Calculated properties

compound; symmetry; method; total magnetic moment [μB/formula unit]
NaSr2SbTe; P4/nmm; r2SCAN+rVV10; 0.00
CoFeSn₂; P2/m, #10; DFT (PBEsol); 0.00
α-arsenic telluride; -; r2SCAN+rVV10; 0.00
Cu₈O₂₃Sr₁₆; P1̄, #2; r2SCAN+U; 0.00
Tc5ZnGa3Si6; Cm; r2SCAN meta-GGA; 0.00
BaCl₈Pu₂; Cm, #8; r2SCAN+U; 10.00